Calculated properties

Calculations on Mn<sub>4</sub>Co<sub>2</sub>Po (space group Cmcm) with r2SCAN with spin-orbit coupling in second variation yield an orbital moment of the most magnetic atom in r2SCAN of 0.040 μB.